Calculated properties

- Pt2Mo-type VNi2 in Immm, at 300 K: r2SCAN force from third-order IFCs as % of that from second-order IFCs at classical thermal displacements 14, percent of heat-carrying phonon scattering due to four-phonon processes 10, tunnelling contribution as a percentage of thermal conductivity 0.00
- stannite CuInS₄Zn₂, at a temperature of 600 K: r2SCAN force from third-order IFCs as % of that from second-order IFCs at classical thermal displacements 29, percent of heat-carrying phonon scattering due to four-phonon processes 29, tunnelling contribution as a percentage of thermal conductivity 4
- D0a Cu₃Ti, at a temperature of 600 K: r2SCAN force from third-order IFCs as % of that from second-order IFCs at classical thermal displacements 24, percent of heat-carrying phonon scattering due to four-phonon processes 17, tunnelling contribution as a percentage of thermal conductivity 12
- GdO₈P₂V in C2, at a temperature of 600 K: r²SCAN+U force from third-order IFCs as % of that from second-order IFCs at classical thermal displacements 19, percent of heat-carrying phonon scattering due to four-phonon processes 14, tunnelling contribution as a percentage of thermal conductivity 27
- Au₂BaP₄ in Fddd, at a temperature of 600 K: r2SCAN force from third-order IFCs as % of that from second-order IFCs at classical thermal displacements 26, percent of heat-carrying phonon scattering due to four-phonon processes 20, tunnelling contribution as a percentage of thermal conductivity 16
- rhodonite (manganese metasilicate) in P1̄, at a temperature of 300 K: r²SCAN+U force from third-order IFCs as % of that from second-order IFCs at classical thermal displacements 14, percent of heat-carrying phonon scattering due to four-phonon processes 11, tunnelling contribution as a percentage of thermal conductivity 36
- O₄V₂Zn in I4₁/a, at a temperature of 300 K: r²SCAN+U force from third-order IFCs as % of that from second-order IFCs at classical thermal displacements 17, percent of heat-carrying phonon scattering due to four-phonon processes 4, tunnelling contribution as a percentage of thermal conductivity 1
- Cu3SbSe4 in I-42m, at 300 K: r2SCAN force from third-order IFCs as % of that from second-order IFCs at classical thermal displacements 26, percent of heat-carrying phonon scattering due to four-phonon processes 15, tunnelling contribution as a percentage of thermal conductivity 3
- B19 IrW, at a temperature of 300 K: r2SCAN force from third-order IFCs as % of that from second-order IFCs at classical thermal displacements 12, percent of heat-carrying phonon scattering due to four-phonon processes 20, tunnelling contribution as a percentage of thermal conductivity 0.00
- PSSm in Pnma, at a temperature of 600 K: r2SCAN force from third-order IFCs as % of that from second-order IFCs at classical thermal displacements 24, percent of heat-carrying phonon scattering due to four-phonon processes 8, tunnelling contribution as a percentage of thermal conductivity 7
- La₃MoO₆ in R3̄, at a temperature of 300 K: r²SCAN+U force from third-order IFCs as % of that from second-order IFCs at classical thermal displacements 16, percent of heat-carrying phonon scattering due to four-phonon processes 3, tunnelling contribution as a percentage of thermal conductivity 5
- F₆GaLiPd in P3̄1c, at a temperature of 300 K: r2SCAN force from third-order IFCs as % of that from second-order IFCs at classical thermal displacements 21, percent of heat-carrying phonon scattering due to four-phonon processes 7, tunnelling contribution as a percentage of thermal conductivity 7
- In₃S₆Y in P2₁/m, at a temperature of 600 K: r2SCAN force from third-order IFCs as % of that from second-order IFCs at classical thermal displacements 27, percent of heat-carrying phonon scattering due to four-phonon processes 14, tunnelling contribution as a percentage of thermal conductivity 37
- BeS₂Zn in Cm, at a temperature of 600 K: r2SCAN force from third-order IFCs as % of that from second-order IFCs at classical thermal displacements 25, percent of heat-carrying phonon scattering due to four-phonon processes 12, tunnelling contribution as a percentage of thermal conductivity 2
- neodymium ferroborate in R32, at a temperature of 300 K: r²SCAN+U force from third-order IFCs as % of that from second-order IFCs at classical thermal displacements 13, percent of heat-carrying phonon scattering due to four-phonon processes 16, tunnelling contribution as a percentage of thermal conductivity 15
- Al₃INa₄O₁₂Si₃ in P4̄3n, at a temperature of 600 K: r2SCAN force from third-order IFCs as % of that from second-order IFCs at classical thermal displacements 20, percent of heat-carrying phonon scattering due to four-phonon processes 26, tunnelling contribution as a percentage of thermal conductivity 51
- NASICON-type BaO₂₄P₆Ti₄, at a temperature of 600 K: r2SCAN force from third-order IFCs as % of that from second-order IFCs at classical thermal displacements 18, percent of heat-carrying phonon scattering due to four-phonon processes 30, tunnelling contribution as a percentage of thermal conductivity 64
- beta-hafnium nitride iodide, at a temperature of 600 K: r²SCAN+rVV10 force from third-order IFCs as % of that from second-order IFCs at classical thermal displacements 18, percent of heat-carrying phonon scattering due to four-phonon processes 12, tunnelling contribution as a percentage of thermal conductivity 2
- mercury tungstate in C2/c, at a temperature of 600 K: r2SCAN force from third-order IFCs as % of that from second-order IFCs at classical thermal displacements 21, percent of heat-carrying phonon scattering due to four-phonon processes 26, tunnelling contribution as a percentage of thermal conductivity 20
- U2ZrS5 in Pnma, at 300 K: r2SCAN force from third-order IFCs as % of that from second-order IFCs at classical thermal displacements 17, percent of heat-carrying phonon scattering due to four-phonon processes 4, tunnelling contribution as a percentage of thermal conductivity 7
- η-Ni₃Ti, at a temperature of 300 K: r2SCAN force from third-order IFCs as % of that from second-order IFCs at classical thermal displacements 14, percent of heat-carrying phonon scattering due to four-phonon processes 8, tunnelling contribution as a percentage of thermal conductivity 4
- lithium tartrate in Cc, at a temperature of 300 K: r²SCAN+rVV10 force from third-order IFCs as % of that from second-order IFCs at classical thermal displacements 13
- FeLaO₆Te in P3̄1c, at a temperature of 300 K: r²SCAN+U force from third-order IFCs as % of that from second-order IFCs at classical thermal displacements 14, percent of heat-carrying phonon scattering due to four-phonon processes 4, tunnelling contribution as a percentage of thermal conductivity 6
- Ca2Pt3O8 in C2/m, at 600 K: r2SCAN force from third-order IFCs as % of that from second-order IFCs at classical thermal displacements 19, percent of heat-carrying phonon scattering due to four-phonon processes 7, tunnelling contribution as a percentage of thermal conductivity 4
- FHoMoO₄ in P2₁/c, at a temperature of 600 K: r2SCAN force from third-order IFCs as % of that from second-order IFCs at classical thermal displacements 20, percent of heat-carrying phonon scattering due to four-phonon processes 25, tunnelling contribution as a percentage of thermal conductivity 33
- lithium metaborate dihydrate in Pbca, at a temperature of 300 K: r2SCAN force from third-order IFCs as % of that from second-order IFCs at classical thermal displacements 16
- MgHgS2 in P3m1, at 300 K: r2SCAN force from third-order IFCs as % of that from second-order IFCs at classical thermal displacements 27, percent of heat-carrying phonon scattering due to four-phonon processes 29, tunnelling contribution as a percentage of thermal conductivity 3
- orthorhombic iron disilicide, at a temperature of 300 K: r2SCAN force from third-order IFCs as % of that from second-order IFCs at classical thermal displacements 12, percent of heat-carrying phonon scattering due to four-phonon processes 3, tunnelling contribution as a percentage of thermal conductivity 3
- BiLiSr in Pnma, at a temperature of 600 K: r²SCAN+rVV10 force from third-order IFCs as % of that from second-order IFCs at classical thermal displacements 27, percent of heat-carrying phonon scattering due to four-phonon processes 25, tunnelling contribution as a percentage of thermal conductivity 7
- Mg2SnGeN4 in Pmn21, at 300 K: r2SCAN force from third-order IFCs as % of that from second-order IFCs at classical thermal displacements 15, percent of heat-carrying phonon scattering due to four-phonon processes 2, tunnelling contribution as a percentage of thermal conductivity 0.00
- Na₃O₆Sr₂Ta in C2/m, at a temperature of 300 K: r2SCAN force from third-order IFCs as % of that from second-order IFCs at classical thermal displacements 18, percent of heat-carrying phonon scattering due to four-phonon processes 10, tunnelling contribution as a percentage of thermal conductivity 7
- Cu2ZnSnSeS3 in P1, at 300 K: r2SCAN force from third-order IFCs as % of that from second-order IFCs at classical thermal displacements 22, percent of heat-carrying phonon scattering due to four-phonon processes 16, tunnelling contribution as a percentage of thermal conductivity 1